Hg₂InAlCl₄ (No. 8) by DFT-HSE06 → calculated minimum direct energy gap 1.15 eV, calculated electronic band gap Eg with SOC included 0.82 eV, calculated Eg^dir (with SOC) 0.94 eV
EuYF5 (C2/c) by DFT-r2SCAN → calculated minimum direct energy gap 1.36 eV
CrHfO₅ (No. 2) by r2SCAN+rVV10 → calculated minimum direct energy gap 2.58 eV
BiInTa2O8 (P-1) by DFT-r2SCAN → calculated minimum direct energy gap 3.64 eV, calculated electronic band gap Eg with SOC included 3.48 eV
CrTiV2O6 (R3) by DFT-HSE06 → calculated minimum direct energy gap 1.62 eV
TlAgTeF₆ (No. 143) by DFT-HSE06 → calculated minimum direct energy gap 5.01 eV, calculated electronic band gap Eg with SOC included 4.62 eV, calculated Eg^dir (with SOC) 4.87 eV
alpha-MnMoO4-type CrVO4 (C2/m) by r2SCAN+U → calculated minimum direct energy gap 2.43 eV
NaBaScBr₆ (No. 163) by r2SCAN+rVV10 → calculated minimum direct energy gap 3.73 eV
NaAgFeF₆ (No. 102) by DFT-HSE06 → calculated minimum direct energy gap 2.18 eV
NaCmTiO4 (P4/nmm) by DFT-r2SCAN → calculated minimum direct energy gap 2.08 eV
Cs₂MnV₂O₆Br₂ (No. 35) by DFT-HSE06 → calculated minimum direct energy gap 3.17 eV
WMo₂Se₆ (No. 156) by DFT-HSE06 → calculated minimum direct energy gap 1.69 eV, calculated electronic band gap Eg with SOC included 1.31 eV, calculated Eg^dir (with SOC) 1.37 eV